DFT results

- zinc-blende aluminum nitride: PET-OMat-S (machine-learned potential) unit cell volume 85.31 Å³, number of atoms in the cell 8
- trigonal MgCoO2 (magnesium cobalt oxide) (space group P3m1, no. 156): vdW-DF-cx (remark: not the ground state) cell volume 47.21 Å³, number of formula units Z 1
- monoclinic V4Rh4As3P (space group Pm, no. 6): HSE06 hybrid DFT (remark: doubtful) cell volume V 172.2 Å³, number of formula units Z 1
- PtNb2Te6 (space group C2/m): rev-vdW-DF2 conventional cell volume 474.2 Å³, number of atoms in the cell 18
- rhombohedral ScYLu2O6 (scandium yttrium lutetium oxide) (space group R32, no. 155): PET-OMat-S (machine-learned potential) unit cell volume (hexagonal axes) 412.1 Å³, number of atoms in the cell 30
- orthorhombic intermetallic PdCu7 (space group Pmm2, no. 25): PET-OMAD-S (machine-learned potential) unit cell volume (8 atoms) 94.59 Å³
- Ta3Mo (space group Fm-3m): PET-OMAD-S (machine-learned potential) unit-cell volume (16 atoms) 271.0 Å³
- orthorhombic W2MoSi6 (tungsten molybdenum silicide) (space group C222, no. 21): DFT (PBEsol) cell volume 239.3 Å³, number of atoms in the cell 18
- 24R-silicon carbide: DFT-LDA unit cell volume (hexagonal axes, 48 atoms) 486.3 Å³, volume per atom 10.13 Å³
- tetragonal Mn2P (dimanganese phosphide) (space group I4/mcm, no. 140): DFT (PBEsol) cell volume (12 atoms) 126.2 Å³
- KCr5Se8 (space group P2/m): r2SCAN meta-GGA cell volume V (14 atoms) 317.1 Å³
- Sr2CN2F2 (space group P-3m1): B1WC cell volume (Z = 1) 115.4 Å³
- cubic K6SbO5Br (space group F-43m, no. 216): r2SCAN+rVV10 volume of the conventional unit cell (Z = 4) 1282 Å³
- trigonal GeBi2In2S7 (space group P-3m1, no. 164): DFT-LDA cell volume V (12 atoms) 265.9 Å³, volume per atom 22.16 Å³
- CrSnSe2 (space group P21/m): r2SCAN+rVV10 unit cell volume 186.6 Å³, number of formula units Z 2
- Mg2Ti2Ir2InAl (space group P-4m2): r2SCAN meta-GGA cell volume 126.3 Å³, number of formula units Z 1
- rhombohedral LAO: MACE-MPA-0+D3(BJ) (machine-learned potential) cell volume V (hexagonal axes, Z = 6) 328.3 Å³
- tetragonal intermetallic W2RuAl5 (space group P4/mmm, no. 123): MACE-MPA-0 (machine-learned potential) unit-cell volume (8 atoms) 118.4 Å³
- monoclinic Sc2SeS2 (space group C2/m, no. 12): r2SCAN meta-GGA unit cell volume 445.4 Å³, number of formula units Z 4, volume per atom 22.27 Å³
- cubic spinel cadmium indate: DFT (PBE) unit cell volume 812.6 Å³, number of formula units Z 8, volume per atom 14.51 Å³
- monoclinic VIr2NbO8 (vanadium iridium niobium oxide) (space group Pm, no. 6): PET-OMat-S (machine-learned potential) volume of the conventional unit cell 135.5 Å³, number of formula units Z 1, volume per atom 11.29 Å³
- cubic LiCu2Si (lithium copper silicide) (space group Fm-3m, no. 225): DFT-LDA cell volume (Z = 4) 176.2 Å³
- cubic Ca6Mg2O (calcium magnesium oxide) (space group Fm-3m, no. 225): r2SCAN meta-GGA unit cell volume 1074 Å³, number of atoms in the cell 36
- SrCaFeBiO6 (space group F-43m): DFT (PBEsol) (remark: not the ground state) unit cell volume 524.3 Å³, number of formula units Z 4
- galena (PbS) (space group Fm-3m): DFT (PBE) volume of the conventional unit cell 216.8 Å³, number of atoms in the cell 8
- orthorhombic PtNiSi2 (platinum nickel silicide) (space group Pmc21, no. 26): PET-OMAD-S (machine-learned potential) conventional cell volume 106.6 Å³, number of formula units Z 2, volume per atom 13.33 Å³
- monoclinic Hf2ZrSe6 (hafnium zirconium selenide) (space group C2/m, no. 12): PBE+D3(BJ) unit cell volume (Z = 2) 436.7 Å³
- monoclinic HfZrTiN3 (hafnium zirconium titanium nitride) (space group Cm, no. 8): DFT (PBEsol) cell volume V 130.2 Å³, number of atoms in the cell 12
- tetragonal ZnCN2 (zinc cyanamide) (space group I-42d, no. 122): r2SCAN+rVV10 unit cell volume 409.6 Å³, number of atoms in the cell 32
- W2Ir5Pd (space group Amm2): r2SCAN meta-GGA volume of the unit cell (16 atoms) 232.2 Å³, volume per atom 14.51 Å³
- monoclinic K2MgI2Br2 (space group C2/m, no. 12): r2SCAN+rVV10 unit cell volume (Z = 2) 491.8 Å³
- monoclinic C12H14N2O2S4 (space group P21/c, no. 14): r2SCAN+D3(BJ) conventional cell volume 732.8 Å³, number of atoms in the cell 68